formula  space group  system  theory  remark  result  expt.
ordered GaP0.2As0.8  Imm2  -  HISS+SOC  -  theoretical min. direct gap 2.021 eV; hole effective mass mh* harmonically averaged over directions 0.168 mₑ  GaP0.2As0.8 (alloy, F-43m): band gap 1.65 eV (300 K, direct, electroreflectance)
zinc-blende GaP  -  S_P–S_P pair  HSE06  the host may rearrange around S_P–S_P(0)  pairing energy (EF at the CBM, energy released on pairing) 0.86 eV; pairing energy (neutral pair from neutral constituents, energy released on pairing) 0.86 eV  -
cubic K2SiH6  Fm-3m  -  r²SCAN  -  volumetric mass density 1.60 g cm⁻³; decomposition energy ΔEd (compound minus competing phases) -84 meV/atom; cohesive energy Ec 2.52 eV/atom  -
Sr4ScV3O12  I4/mmm  -  r2SCAN+U  -  energy above the hull (EAH) 35 meV/atom; volumetric mass density 5.19 g cm⁻³  -
Ba3Ga2HfO8  P-3m1  electrons  r2SCAN+SOC  -  thermoelectric power at 300 K and a carrier density of 1e+18 cm⁻³ -385 uV/K; thermoelectric power at 300 K and a carrier density of 1e+19 cm⁻³ -196 uV/K; thermoelectric power at 300 K and a carrier density of 1e+20 cm⁻³ -63 uV/K  -
Na4BiSc3S8 (sodium bismuth scandium sulfide)  R-3m  -  HSE06  -  theoretical energy band gap 2.61 eV  -
TmMnGe  P-62m  -  r²SCAN  -  average net Bader charge per Tm atom 1.50 e; average net Bader charge per Mn atom 0.19 e; average net Bader charge per Ge atom -1.69 e  -
Ba2Sc2O5 (barium scandium oxide)  Ima2  at 600 K  r²SCAN  -  median phonon MFP for thermal transport 19 nm; v_median of heat-carrying phonons 2.9 km s⁻¹; median lifetime of heat-carrying phonons 6.0 ps  -
CeZrPd2Sb2 (cerium zirconium palladium antimonide)  P-3m1  -  PBEsol+SOC  not the ground state  net spin moment 0.08 μ_B/atom  -
intermetallic W3Ir  Pm-3n  -  SevenNet-0 (machine-learned potential)  -  lowest optical phonon frequency at Γ (imaginary shown as negative) 79.32 cm^-1  -
Li2NiPdH6 (lithium nickel palladium hydride)  Fm-3m  -  r²SCAN  -  Fermi-level DOS projected onto Ni 3d orbitals (per eV per Ni atom) 0.29; Fermi-level DOS projected onto Pd 4d orbitals (per eV per Pd atom) 0.25; Fermi-level DOS projected onto H 1s orbitals (per eV per H atom) 0.077  -
In2Al4P5Sb  P3m1  -  PBEsol  -  theoretical min. direct gap 0.529 eV  -
RbPbBr3 (rubidium lead bromide)  Pnma  (101)-oriented surface  r2SCAN+rVV10  -  surface energy per unit area 0.20 J/m^2  -
Mn2Sn3O8 (manganese tin oxide)  C2/m  (100)-oriented surface, 10.0 Å film  HSE06  -  conduction band minimum below the vacuum level 3.36 eV  -
Zn3WN4  Pmn21  Ce on Zn's site, site 2a at 0 0.17 0, in equilibrium with the phases into which the crystal would decompose  r2SCAN with HSE06 band edges  -  defect formation energy at mid-gap 1.69 eV  -
intermetallic MnIr3  Cmcm  -  r²SCAN  -  density of states within about 0.4 eV of the Fermi energy 0.917 states/eV per atom; largest on-site spin moment 3.350 μ_B  -